Simulation summary

Crystal	Space group	Method	Remark	Result
monoclinic Ca3Sc2TaN6	C2/m	r2SCAN meta-GGA	-	interband contribution to ε2 at 3 eV 6.2; interband contribution to ε2 at 5 eV 3.3
orthorhombic Bi2MnRhO8	Cmmm	r2SCAN meta-GGA	-	magnitude of the spin contribution to the manganese magnetic moment in the presence of SOC 2.73 μ_B
monoclinic Cr3Se2S2	C2/m	r2SCAN meta-GGA	-	Drude plasma frequency 1.57 eV; RMS Fermi velocity 3.02 ×10⁵ m/s; ρλ 67.0 ×10⁻¹⁶ Ω m²; min. plasma freq. 1.10 eV; ωp,max 1.78 eV; electrical resistivity times electron mean free path (ρ·λ) for transport along the best axis 54.1 ×10⁻¹⁶ Ω m²
orthorhombic MgFe2Al10	Cmcm	r2SCAN meta-GGA	metallic, and in good metals electrons carry most of the heat	K/μ 1.51; longitudinal sound velocity vL 7.25 km/s; shear-wave speed cs 4.30 km/s; average sound velocity 4.76 km/s; Debye temperature θD 572 K; amorphous limit of the lattice thermal conductivity 1.4 W/(m·K)